Simulation summary

compound & symmetry & method & result \\
\hline
Pb$_2$CdSSe$_2$ & No. 44 & PET-OMat-S (machine-learned potential) & volume of the conventional unit cell (Z = 2) 322.3 Å³; volume per atom 26.86 Å³ \\
La-Au-In compound La$_3$AuIn$_2$ & No. 123 & LDA & volume of the conventional unit cell (6 atoms) 163.7 Å³ \\
GaTi4SbO12 & Immm & r2SCANh & volume of the conventional unit cell (72 atoms) 751.0 Å³ \\
COSCl$_2$ & No. 14 & r2SCAN+rVV10 & volume of the conventional unit cell (Z = 4) 416.2 Å³; volume per atom 20.81 Å³ \\
Ta-W-Mo compound TaW$_2$Mo & No. 216 & r2SCAN & volume of the conventional unit cell (Z = 4) 259.8 Å³ \\
NaLi2SbBr6 & R-3 & r2SCAN & volume of the conventional unit cell (hexagonal axes) 861.2 Å³; number of formula units Z 3 \\
TlThN (thallium thorium nitride) & No. 129 & r2SCAN & volume of the conventional unit cell (6 atoms) 142.3 Å³ \\
Tl3NpSn2Se6 & C2/m & r2SCAN+rVV10 & volume of the conventional unit cell 692.4 Å³; number of formula units Z 2 \\
Fe$_2$VS$_3$ (iron vanadium sulfide) & No. 15 & r2SCAN & volume of the conventional unit cell (24 atoms) 363.6 Å³ \\
Al$_5$BNP$_3$As$_2$ & No. 6 & r2SCAN & volume of the conventional unit cell 212.3 Å³; number of formula units Z 1 \\
TaNbTe$_2$ (tantalum niobium telluride) & No. 189 & r2SCAN & volume of the conventional unit cell (12 atoms) 258.4 Å³ \\
Pr-Pt compound PrPt & No. 63 & r2SCAN & volume of the conventional unit cell (Z = 4) 196.6 Å³ \\